Computed values

Crystal	Space group	Method	Average distance d_avg from Nb to the 5 nearest atoms [Å]
lithium triniobate (LiNb3O8)	Cm	r²SCAN	1.962